compound & space group & system & theory & average volume per atom [Å^3/atom] \\
\hline
CdSnAs0.5P1.5 & I-42d & random alloy & r2SCAN+rVV10 & 25.9 \\